Simulation summary

La5RuPb3 (P6_3/mcm) | DFT-r2SCAN (remark: the magnetic order is undecided) | net magnetization 0.0 μ_B/atom
C3H9ClN2O2 (P2_1) | r2SCAN+rVV10 | shear modulus 6.2 GPa | Young's modulus (Y) 16.8 GPa | Poisson coefficient 0.36 | ρ_calc 1.52 g/cm^3 | bulk modulus under hydrostatic loading 18.2 GPa | A_U 1.8
Ag2BiV3S6 (P-62m) | DFT-r2SCAN | calculated band gap 0.0 eV
Ti4RhIr3 (I4/mmm) | DFT-r2SCAN | n(Ti 3d) per atom summed over filled states 2.8 | occupied Ti 3d band center relative to the Fermi level -2.81 eV | n(Rh 4d) per atom summed over filled states 8.3 | occupied Rh 4d band center relative to the Fermi level -3.37 eV | n(Ir 5d) per atom summed over filled states 8.0 | occupied Ir 5d band center relative to the Fermi level -3.70 eV
Rh2Co3 (P-6m2), Ru replacing Rh (next to 6 Co and 6 Rh), x_Ru = 25% | v2-sregTM | density of states N(E) averaged over approximately E_F ± 0.4 eV 1.141 states/eV per atom | DOS spin polarization near E_F -17.57 % | total spin magnetic moment of the cell 10.07 Bohr magnetons | maximum atom-resolved spin moment 1.810 Bohr magnetons
Sc2Pd9Cu (P4/mmm) | DFT-r2SCAN | DOS at the Fermi level 0.96 per eV per atom
BiCu2O2(AsO4) (Pnma), at a temperature of 600 K | DFT-r2SCAN | lattice thermal conductivity κ_L 1.6 W/(m K) | isotopically pure lattice thermal conductivity 1.6 W/(m K) | lattice thermal conductivity κ_L for 100 nm grains 1.5 W/(m K) | phonon thermal diffusivity D_ph 0.53 mm²/s | isochoric heat capacity Cv 3.09 MJ/(m³ K) | heat-capacity-weighted anharmonic linewidth-to-frequency ratio in percent 4.4
LiVTe2 (P6_3/mmc) | DFT-r2SCAN | cell volume per atom 22 Å^3/atom
Zr4BN2 (C2/m) | isotropic Eliashberg theory in r2SCAN | superconducting critical temperature T_c from the isotropic Eliashberg equations 0.8 K
Fe2Co3Ir4 (C2/m) | DFT-r2SCAN | cell volume per atom 13 Å^3/atom
YIrB4 (Cmmm) | DFT-r2SCAN | resistivity × MFP, worst axis 26.5 ×10⁻¹⁶ Ω m²
Ti3IrTe6 (R-3) | DFT-r2SCAN (remark: metallic, and in good metals electrons carry most of the heat) | B/G ratio 1.37 | longitudinal acoustic velocity 3.85 km s⁻¹ | transverse sound velocity 2.34 km s⁻¹ | mean sound speed 2.58 km s⁻¹ | Θ_D 265 K | κ_ph,min 0.56 W/(m K)
Na2NbF6 (P42/mnm) | DFT-r2SCAN | size of the Nb NMR quadrupolar coupling C_Q 92.9 MHz | highest ν_NQR(Nb) 15.2 MHz
Tl3In2Cl2Br3 (Cm), +2.4% (001) biaxial strain | DFT-PBEsol | calculated band gap 1.3 eV
Ca2Cu (100) surface (Pnma), top layer a half layer of Ca, then a half layer of Ca and Cu | r2SCAN+rVV10 | work function φ 2.7 eV
Ru3O8 (Cmmm) | PBEsol+DMFT at 600 K, paramagnetic | ratio of the DMFT effective mass to the band mass 1.23 | DMFT Sommerfeld coefficient C_el/T per formula unit 16.3 mJ/(mol K²) | largest DMFT instantaneous local moment m_inst along the spin quantisation axis 1.68 Bohr magnetons | maximum persistent local magnetic moment along one axis in the paramagnetic state (DMFT) 0.30 Bohr magnetons | DMFT spectral gap in the paramagnetic state 0.0 eV
NbSiTiGeOx glass (Nb:Si:Ti:Ge = 58:19:16:7) | r2SCAN+rVV10 (remark: a learned potential made the glass) | volumetric mass density 3.797 g/cm^3 | Young's modulus (Y) 72.975 GPa | average coordination number of the cations 5.032 | mean bond length ⟨d⟩ 1.878 Å | formation energy per atom (E_form) -2.843 eV per atom
Ba2YScS5 (Cmc2_1) | r2SCAN+rVV10 | energy above the convex hull 56 meV atom⁻¹ | cohesive energy per atom 5.56 eV per atom | ρ_calc 4.04 g/cm^3
BaLaMg2Rh (P4/mmm) | DFT-r2SCAN | real part of the dielectric constant at a wavelength of 633 nm 1.5 | absorptive part ε_2 of the complex permittivity for 633 nm light 13
Rb2GeI2Cl2 (I4/mmm) | r2SCAN+rVV10 | size of the Ge NMR quadrupolar coupling C_Q 22.7 MHz | highest ν_NQR(Ge) 3.79 MHz | V_zz(I) 23.1 ×10²¹ V/m² | η_Q(I) 0.00 | size of the I NMR quadrupolar coupling C_Q 384 MHz | highest ν_NQR(I) 115 MHz
Sc3Cu4Si2 (P-62m) | DFT-r2SCAN | bulk modulus K 118 GPa
Fr2Pb3I8 (C2/m) | r2SCAN+rVV10 | closest Pb–I contact distance 3.15 Å | closest Fr–I contact distance 3.82 Å
Sb8Se3S9 (P-1), vanadium replacing Sb, 2i site, fractional coordinates 0.05, 0.47, 0.35, growth regime where this defect forms most readily | r2SCAN+rVV10 with HSE06 band edges | formation energy in the -3 charge state with the Fermi level at the valence band maximum 4.49 eV
LaAuIn5 (P4/mmm) | DFT-r2SCAN | R(450 nm) 65 % | R(550 nm) 66 % | R(633 nm) 71 % | R(650 nm) 71 %